Computed values

r2SCAN, quasi-harmonic to first order, at constant pressure, with the electrons' part, if any gives the copper niobium oxide CuNb3O8 (P21/c, #14) a C_P (r²SCAN, T = 300 K) of 234 J/(mol K).
In experiments on MnSi (P213), the heat capacity is 45.9 J/(mol K) (B20, 298.15 K). r2SCAN, quasi-harmonic to first order, at constant pressure, with the electrons' part, if any gives B20 manganese monosilicide (MnSi) (P213, #198) a C_P (r²SCAN, T = 300 K) of 44.2 J/(mol K).
r2SCAN, quasi-harmonic to first order, at constant pressure, with the electrons' part, if any gives ordered MnSb0.75As0.25 (P-6m2, #187) a C_P (r²SCAN, T = 300 K) of 49.8 J/(mol K).
r2SCAN+rVV10, quasi-harmonic to first order, at constant pressure, with the electrons' part, if any predicts that AlHf2N MAX phase has a C_P (r²SCAN, T = 300 K) of 87.2 J/(mol K).